Calculated properties

[MACE-MPA-0 (machine-learned potential)] Ga2B5As2Sb5 (R3m) (remark: doubtful: it relaxed to a cell whose proportions differ from the given one's by over 8%): G_Hill = 25.43 GPa, E_VRH = 68.63 GPa, elastic tensor component C11 = 114.4 GPa, elastic tensor component C12 = 49.66 GPa, elastic tensor component C13 = 63.79 GPa, elastic tensor component C33 = 99.86 GPa
[HISS] GaSnSe (C2/m): electronic density of states near the Fermi level (within about 0.4 eV) = 0.182 states/eV per atom